PtTeBr2 in P2_1/m by rev-vdW-DF2 → lowest optical phonon at the zone centre (negative if imaginary) 36.79 cm⁻¹
Ba2YF7 in Pnma by r2SCAN shifted to the HSE06 gap → onset of direct absorption at 1 per μm 8.55 eV, computed onset above band gap 0.28 eV, onset of direct absorption at 10 per μm 9.72 eV, direct absorption at 589 nm 0.00 per μm, efficiency of an ideal solar cell 0.5 μm thick by direct absorption 0.0 %